Computed values

At the PBEsol+DMFT level, orthorhombic Zn2Fe5Si (Cmmm) (remark: not the ground state) shows a coefficient of the T-linear term in the electronic heat capacity of 130.96 mJ/(mol K²).

At the DFT-r2SCAN level, tetragonal Ag4TeSe5 (I4/m) shows an isochoric heat capacity C_V at T = 50 K of 136 J/(mol K), an isochoric heat capacity C_V at T = 100 K of 208 J/(mol K), an isochoric heat capacity C_V at T = 200 K of 238 J/(mol K), an isochoric heat capacity C_V at T = 298 K of 244 J/(mol K), an isochoric heat capacity C_V at T = 600 K of 248 J/(mol K) and an isochoric heat capacity C_V at T = 1000 K of 249 J/(mol K).

In the lab, CoI2 (P-3m1) shows a heat capacity of 75.7 J/(mol K) (298.15 K). At the r²SCAN+U+rVV10 level, CdI2-type CoI2 shows an isochoric heat capacity C_V at T = 50 K of 39.6 J/(mol K), an isochoric heat capacity C_V at T = 100 K of 61.8 J/(mol K), an isochoric heat capacity C_V at T = 200 K of 71.1 J/(mol K), an isochoric heat capacity C_V at T = 298 K of 73.2 J/(mol K), an isochoric heat capacity C_V at T = 600 K of 74.4 J/(mol K) and an isochoric heat capacity C_V at T = 1000 K of 74.7 J/(mol K).

At the r²SCAN+rVV10 level, orthorhombic Ba2SbTeSe5 (Cmc21) shows a ΔE_hull of 54 meV/atom, an atomization energy per atom of 3.74 eV per atom, a DOS at E_F of 0.11 per eV per atom, a bare electronic specific heat coefficient γ of 2.34 mJ/(mol K²), a theoretical density of 5.42 g/cm³ and an energy of formation including the spin-orbit interaction of -1.152 eV per atom.

At the r²SCAN+rVV10 level, rhombohedral In4ZnP4S (R3m) shows a vibrational entropy S_vib at T = 50 K of 44 J/(mol K), a vibrational entropy S_vib at T = 100 K of 115 J/(mol K), a vibrational entropy S_vib at T = 200 K of 233 J/(mol K), a vibrational entropy S_vib at T = 298 K of 319 J/(mol K), a vibrational entropy S_vib at T = 600 K of 484 J/(mol K) and a vibrational entropy S_vib at T = 1000 K of 609 J/(mol K).

According to r²SCAN+rVV10, orthorhombic NiBiAgTe3 (Pnma) has a ΔE_hull of 84 meV/atom, an atomization energy per atom of 3.15 eV per atom, a DOS at E_F of 0.22 per eV per atom, a bare electronic specific heat coefficient γ of 3.12 mJ/(mol K²), a theoretical density of 8.11 g/cm³ and an energy of formation including the spin-orbit interaction of -0.100 eV per atom.

In experiments on AlNaSi3O8 (P-1), the heat capacity is 205.1 J/(mol K) (albite, 298 K). According to DFT-r2SCAN, albite AlNaSi3O8 has an isochoric heat capacity C_V at T = 50 K of 32 J/(mol K), an isochoric heat capacity C_V at T = 100 K of 82 J/(mol K), an isochoric heat capacity C_V at T = 200 K of 155 J/(mol K), an isochoric heat capacity C_V at T = 298 K of 204 J/(mol K), an isochoric heat capacity C_V at T = 600 K of 277 J/(mol K) and an isochoric heat capacity C_V at T = 1000 K of 304 J/(mol K).

At the DFT-r2SCAN level, monoclinic Ti2CaS4 (C2/m) shows a ΔE_hull of 56 meV/atom, an atomization energy per atom of 5.14 eV per atom, a DOS at E_F of 0.23 per eV per atom, a bare electronic specific heat coefficient γ of 3.78 mJ/(mol K²) and a theoretical density of 3.06 g/cm³.

According to DFT-r2SCAN, tetragonal IrThSi3 (I4mm) has a ΔE_hull of 0.0 meV/atom, an atomization energy per atom of 6.27 eV per atom, a DOS at E_F of 0.35 per eV per atom, a bare electronic specific heat coefficient γ of 4.20 mJ/(mol K²), a theoretical density of 9.54 g/cm³ and an energy of formation including the spin-orbit interaction of -0.853 eV per atom.

According to a learned potential, harmonic, on a structure that the potential relaxed and DFT didn't, triclinic Al7InYLu7O24 (P-1) has a MLIP ratio of the top to the bottom of the first phonon gap (1 if gapless) of 1.01, a zero-point vibrational energy (ZPVE) from a machine-learning interatomic potential of 73.6 meV/atom and a vibrational contribution to the entropy at T = 298 K (ML potential) of 676 J/(mol K).

At the PBEsol+DMFT level, Ta2V2C3 (C2/m) shows a coefficient of the T-linear term in the electronic heat capacity of 10.339 mJ/(mol K²).

According to DFT-r2SCAN, HfNbMnFe (P4mm) has a ΔE_hull of 144 meV/atom, an atomization energy per atom of 5.20 eV per atom, a DOS at E_F of 0.27 per eV per atom, a bare electronic specific heat coefficient γ of 2.60 mJ/(mol K²), a theoretical density of 10.68 g/cm³ and an energy of formation including the spin-orbit interaction of -0.032 eV per atom.

According to r²SCAN+U, cubic MoNaRb2F6 (Fm-3m) has an isochoric heat capacity C_V at T = 50 K of 75 J/(mol K), an isochoric heat capacity C_V at T = 100 K of 142 J/(mol K), an isochoric heat capacity C_V at T = 200 K of 200 J/(mol K), an isochoric heat capacity C_V at T = 298 K of 223 J/(mol K), an isochoric heat capacity C_V at T = 600 K of 242 J/(mol K) and an isochoric heat capacity C_V at T = 1000 K of 247 J/(mol K).

At the DFT-r2SCAN level, trigonal PtNa2TeO6 (P-31c) shows an isochoric heat capacity C_V at T = 50 K of 25 J/(mol K), an isochoric heat capacity C_V at T = 100 K of 75 J/(mol K), an isochoric heat capacity C_V at T = 200 K of 147 J/(mol K), an isochoric heat capacity C_V at T = 298 K of 188 J/(mol K), an isochoric heat capacity C_V at T = 600 K of 230 J/(mol K) and an isochoric heat capacity C_V at T = 1000 K of 242 J/(mol K).

At the r²SCAN+rVV10 level, orthorhombic AlNaK2As2 (Ibam) shows an isochoric heat capacity C_V at T = 50 K of 51.0 J/(mol K), an isochoric heat capacity C_V at T = 100 K of 100.2 J/(mol K), an isochoric heat capacity C_V at T = 200 K of 132.6 J/(mol K), an isochoric heat capacity C_V at T = 298 K of 141.6 J/(mol K), an isochoric heat capacity C_V at T = 600 K of 147.6 J/(mol K) and an isochoric heat capacity C_V at T = 1000 K of 148.8 J/(mol K).

According to PBEsol+DMFT at 600 K with a fixed double counting, Sr6Ni (Cmcm) (double counting: fixed, bands: pbesol, kelvin: 600) has a spectral weight on magnetic ions normalised to the total at the poorer edge of the DMFT energy gap, assigned 0 if there is no gap or a broad band sets it of 0.00 % and an electronic heat capacity coefficient by DMFT of 18.69 mJ/(mol K²).